DFT results

| crystal | space group | case | method | result |
|---|---|---|---|---|
| HgCu<sub>2</sub>Sr<sub>2</sub>O<sub>2</sub>Se<sub>2</sub> | I4/mmm, no. 139 | - | DFT (PBEsol) | density of states within about 0.2 eV of the Fermi level 0.054 states/eV per atom |
| Cu<sub>3</sub>Rh | I4/mmm, no. 139 | +2.4% shear strain between [100] and [001] | DFT (PBEsol) | density of states within about 0.2 eV of the Fermi level 0.704 states/eV per atom; mean Fermi velocity 2.187 10⁵ m/s; energy relative to the unstrained cell 2.169 meV/atom; shear stress 2.365 GPa |
| CoPtSr<sub>2</sub>Si<sub>2</sub> | P-4m2, no. 115 | +1.6% biaxial strain in the (001) plane | OFR2 | density of states within about 0.2 eV of the Fermi level 0.613 states/eV per atom; mean in-plane stress, positive in tension 1.389 GPa |
| GaPtTi<sub>6</sub> | Pm-3, no. 200 | - | WC | density of states within about 0.2 eV of the Fermi level 1.309 states/eV per atom |
| Mo<sub>3</sub>Ti<sub>4</sub> | Cm, no. 8 | (010) slab, 7.9 Å film | optPBE-vdW | density of states within about 0.2 eV of the Fermi level 1.276 states/eV per atom |
| In<sub>2</sub>Te | Cmcm, no. 63 | at 2 GPa | DFT (r2SCAN) | density of states within about 0.2 eV of the Fermi level 0.339 states/eV per atom |
| YZr2N3 | I4/mmm | -1% biaxial strain in the (001) plane | hybrid DFT (HSE06) | density of states within about 0.2 eV of the Fermi level 0.193 states/eV per atom; energy relative to the unstrained cell 4.429 meV/atom; mean in-plane stress, positive in tension -5.857 GPa |
| Y3RuNi2 | P4/mmm | on the lattice of Y3RuAu2 | hybrid DFT (HSE06) | density of states within about 0.2 eV of the Fermi level 0.510 states/eV per atom |
| Al<sub>3</sub>Ni<sub>5</sub> | Cmmm, no. 65 | +3% biaxial strain in the (010) plane, other dimensions held | OFR2 | density of states within about 0.2 eV of the Fermi level 0.496 states/eV per atom; energy relative to the unstrained cell 23.17 meV/atom; mean in-plane stress, positive in tension 10.61 GPa |
| RhPtW<sub>6</sub> | P4/mmm, no. 123 | at 3 GPa | DFT (r2SCAN) | density of states within about 0.2 eV of the Fermi level 0.833 states/eV per atom |
| Cu<sub>2</sub>WTi<sub>3</sub> | P4/mmm, no. 123 | - | HISS | density of states within about 0.2 eV of the Fermi level 0.824 states/eV per atom |
| CrNb<sub>6</sub> | C2/m, no. 12 | +2% biaxial strain in the (010) plane | DFT (PBEsol) | density of states within about 0.2 eV of the Fermi level 1.260 states/eV per atom; energy relative to the unstrained cell 8.907 meV/atom; mean in-plane stress, positive in tension 4.528 GPa |
| PdIrHfSc | F-43m, no. 216 | - | DFT (PBEsol) | density of states within about 0.2 eV of the Fermi level 0.677 states/eV per atom; mean Fermi velocity 4.634 10⁵ m/s; shear modulus (Hill average) 42.08 GPa; Young's modulus (Hill average) 116.8 GPa; elastic constant C11 201.4 GPa; elastic constant C12 159.2 GPa |
| Pt7Cu | Fm-3m | at 10 GPa | DFT-LDA | density of states within about 0.2 eV of the Fermi level 1.138 states/eV per atom |
| PtPd<sub>7</sub>Mo | Imm2, no. 44 | - | DFT (PBEsol) | density of states within about 0.2 eV of the Fermi level 0.882 states/eV per atom |
| CuIrRuNb | Pmmm, no. 47 | +2.4% biaxial strain in the (001) plane, other dimensions held | WC | density of states within about 0.2 eV of the Fermi level 0.959 states/eV per atom; mean Fermi velocity 2.784 10⁵ m/s |
| CuYSi | P6<sub>3</sub>/mmc, no. 194 | (11-20) slab, 8.2 Å film | DFT (PBEsol) | density of states within about 0.2 eV of the Fermi level 0.461 states/eV per atom |
| RuSi | Immm, no. 71 | - | WC | density of states within about 0.2 eV of the Fermi level 0.413 states/eV per atom; mean Fermi velocity 4.399 10⁵ m/s |
| Ba2Au3Ge | Pmm2 | - | BLYP | density of states within about 0.2 eV of the Fermi level 0.511 states/eV per atom |
| Ni3HgAl2 | P4/mmm | on the lattice of Ni3ZnAl2 | DFT-LDA | density of states within about 0.2 eV of the Fermi level 0.415 states/eV per atom |
| TiTaWMo | Pm | - | DFT (PBEsol) | density of states within about 0.2 eV of the Fermi level 1.024 states/eV per atom; mean Fermi velocity 3.999 10⁵ m/s; shear modulus (Hill average) 70.79 GPa; Young's modulus (Hill average) 192.1 GPa; Drude plasma energy (mean over directions) 6.248 eV; resistivity times mean free path, ρλ (mean over directions) 6.548 10⁻¹⁶ Ω m² |
| CoTi<sub>2</sub> | I4/mcm, no. 140 | - | SCAN+rVV10 | density of states within about 0.2 eV of the Fermi level 1.158 states/eV per atom |
| Sn<sub>5</sub>Pt<sub>2</sub> | R-3m, no. 166 | - | DFT-LDA | density of states within about 0.2 eV of the Fermi level 0.376 states/eV per atom |
| Ga<sub>3</sub>Zn | P4/mmm, no. 123 | +1.5% uniaxial strain along [110] | WC | density of states within about 0.2 eV of the Fermi level 0.403 states/eV per atom; mean Fermi velocity 11.68 10⁵ m/s |